First-principles data

At the r2SCAN level, AgCo₆La₁₂ (space group Im-3) shows an energy above hull (E_hull) of 61 meV/atom, a cohesive energy of the solid of 4.15 eV per atom, a density of states at the Fermi energy of 0.90 per eV per atom, a Sommerfeld parameter γ from the bare DOS at EF of 40.5 mJ/(mol K²) and a calculated density of 6.73 g/cm3.

At the r2SCAN level, GaAg₂Mg₃Y₃ (space group P-62m) shows an energy above hull (E_hull) of 53 meV/atom, a cohesive energy of the solid of 3.24 eV per atom, a density of states at the Fermi energy of 0.65 per eV per atom, a Sommerfeld parameter γ from the bare DOS at EF of 13.86 mJ/(mol K²) and a calculated density of 4.95 g/cm3.

At the r2SCAN level, Ni₉HfY₂ (space group R-3m) shows an energy above hull (E_hull) of 74 meV/atom, a cohesive energy of the solid of 5.03 eV per atom, a density of states at the Fermi energy of 0.85 per eV per atom, a Sommerfeld parameter γ from the bare DOS at EF of 23.9 mJ/(mol K²), a calculated density of 8.97 g/cm3 and an E_form (SOC) of -0.325 eV per atom.

At the r2SCAN level, CuTiSc₂ (space group P4/mmm) shows an energy above hull (E_hull) of 98 meV/atom, a cohesive energy of the solid of 4.21 eV per atom, a density of states at the Fermi energy of 1.01 per eV per atom, a Sommerfeld parameter γ from the bare DOS at EF of 9.48 mJ/(mol K²) and a calculated density of 4.36 g/cm3.

According to r2SCAN+rVV10, BaGaBi3 (space group Pmn21) has an energy above hull (E_hull) of 144 meV/atom, a cohesive energy of the solid of 2.95 eV per atom, a density of states at the Fermi energy of 0.51 per eV per atom, a Sommerfeld parameter γ from the bare DOS at EF of 6.05 mJ/(mol K²), a calculated density of 8.30 g/cm3 and an E_form (SOC) of -0.379 eV per atom.

At the r2SCAN level, Mg4Rh2PtAu (space group R-3m) shows an energy above hull (E_hull) of 0.0 meV/atom, a cohesive energy of the solid of 4.02 eV per atom, a density of states at the Fermi energy of 0.15 per eV per atom, a Sommerfeld parameter γ from the bare DOS at EF of 2.80 mJ/(mol K²), a calculated density of 9.42 g/cm3 and an E_form (SOC) of -0.659 eV per atom.

At the r2SCAN level, PtY₂La (space group Cmcm) shows an energy above hull (E_hull) of 53 meV/atom, a cohesive energy of the solid of 5.16 eV per atom, a density of states at the Fermi energy of 0.89 per eV per atom, a Sommerfeld parameter γ from the bare DOS at EF of 8.44 mJ/(mol K²), a calculated density of 7.19 g/cm3 and an E_form (SOC) of -0.689 eV per atom.

According to r2SCAN+rVV10, AmS₃ (space group P2₁/m) has an energy above hull (E_hull) of 74 meV/atom, a cohesive energy of the solid of 4.18 eV per atom, a density of states at the Fermi energy of 0.30 per eV per atom, a Sommerfeld parameter γ from the bare DOS at EF of 2.84 mJ/(mol K²), a calculated density of 5.98 g/cm3 and an E_form (SOC) of -1.262 eV per atom.